Calculated properties

Li2PbCuF8 (Cmmm) was studied in r2SCAN+U, where its principal component of the electric field gradient at the lithium site equals 0.005 ×10²¹ V/m², its Li-site field-gradient asymmetry parameter equals 0.49, its Li quadrupolar coupling magnitude equals 0.0051 MHz, its highest pure quadrupole resonance frequency of lithium equals 0.0026 MHz, its principal component of the electric field gradient at the lead site equals 19.3 ×10²¹ V/m² and its Pb-site field-gradient asymmetry parameter equals 0.67.

hexagonal TaNi7 (P-6m2, #187) was studied in DFT-r2SCAN, where its modulus of elasticity in shear equals 84.4 GPa, its modulus of elasticity in tension equals 226 GPa, its Poisson's ratio ν equals 0.34, its calculated density equals 10.9 g cm⁻³, its modulus of hydrostatic compression equals 228 GPa and its elastic anisotropy index Aᵁ equals 0.26.

wurtzite-stannite Ag2HgSnS4 was studied in r2SCAN+rVV10, where its energy of the nonpolar reference structure relative to the polar phase equals 119 meV per atom.

stannite CZGeS was studied in GW (G₀W₀@r2SCAN), where its quasiparticle weight at the valence band maximum equals 0.70 and its spectral weight of the quasiparticle peak at the CBM equals 0.77.